## rhombohedral IrCaO₃ (R3̄c)
r2SCAN results
partial DOS of Ca 3d states at EF per eV and Ca atom: 0.032
partial DOS of Ir 5d states at EF per eV and Ir atom: 0.92
partial DOS of O 2p states at EF per eV and O atom: 0.19

## trigonal IrBa₂Si (P3̄m1)
r2SCAN results
partial DOS of Ba 5d states at EF per eV and Ba atom: 0.40
partial DOS of Ir 5d states at EF per eV and Ir atom: 0.31
partial DOS of Si 3p states at EF per eV and Si atom: 0.24

## orthorhombic Sn₆Ca₇ (Pnma)
r2SCAN results
partial DOS of Ca 3d states at EF per eV and Ca atom: 0.35
partial DOS of Sn 5s states at EF per eV and Sn atom: 0.011
partial DOS of Sn 5p states at EF per eV and Sn atom: 0.61

## cubic RhRuNbMg (F4̄3m)
r2SCAN results
partial DOS of Nb 4d states at EF per eV and Nb atom: 0.12
partial DOS of Ru 4d states at EF per eV and Ru atom: 0.13
partial DOS of Rh 4d states at EF per eV and Rh atom: 0.12

## monoclinic Al₃ZnCa₂ (Cm)
r2SCAN results
partial DOS of Ca 3d states at EF per eV and Ca atom: 0.36
partial DOS of Zn 3d states at EF per eV and Zn atom: 0.010
partial DOS of Al 3p states at EF per eV and Al atom: 0.36

## Ti2Pd9Ag (P4/mmm)
r2SCAN results
partial DOS of Ti 3d states at EF per eV and Ti atom: 0.45
partial DOS of Pd 4d states at EF per eV and Pd atom: 0.47
partial DOS of Ag 4d states at EF per eV and Ag atom: 0.10

## tetragonal Al₄InAu₃Ba₂ (P4̄m2)
r2SCAN results
partial DOS of Ba 5d states at EF per eV and Ba atom: 0.66
partial DOS of Au 5d states at EF per eV and Au atom: 0.087
partial DOS of In 5s states at EF per eV and In atom: 0.038
partial DOS of In 5p states at EF per eV and In atom: 0.28
partial DOS of Al 3p states at EF per eV and Al atom: 0.57

## rhombohedral AlMn₃Hf₂ (R3̄m)
r2SCAN results
partial DOS of Hf 5d states at EF per eV and Hf atom: 1.06
partial DOS of Mn 3d states at EF per eV and Mn atom: 0.58
partial DOS of Al 3p states at EF per eV and Al atom: 0.23

## Hf2Pd9Ag (P4/mmm)
r2SCAN results
partial DOS of Hf 5d states at EF per eV and Hf atom: 0.24
partial DOS of Pd 4d states at EF per eV and Pd atom: 0.35
partial DOS of Ag 4d states at EF per eV and Ag atom: 0.10

## PdPt14As (Amm2)
r2SCAN results
partial DOS of Pd 4d states at EF per eV and Pd atom: 0.95
partial DOS of Pt 5d states at EF per eV and Pt atom: 1.04
partial DOS of As 4s states at EF per eV and As atom: 0.12
partial DOS of As 4p states at EF per eV and As atom: 0.22

## orthorhombic BiBa₆Se₄ (Cmcm)
r2SCAN+rVV10 results
partial DOS of Ba 5d states at EF per eV and Ba atom: 0.16
partial DOS of Bi 6s states at EF per eV and Bi atom: 0.003
partial DOS of Bi 6p states at EF per eV and Bi atom: 0.045
partial DOS of Se 4p states at EF per eV and Se atom: 0.010

## tetragonal GaVHf (I4/mmm)
r2SCAN results
partial DOS of Hf 5d states at EF per eV and Hf atom: 0.65
partial DOS of V 3d states at EF per eV and V atom: 0.41
partial DOS of Ga 4s states at EF per eV and Ga atom: 0.007
partial DOS of Ga 4p states at EF per eV and Ga atom: 0.13